Calculated properties

Q: What does DFT-r2SCAN give for Mo3Rh4Ir (Cmm2)?
A: The volume is 14 Å³/atom.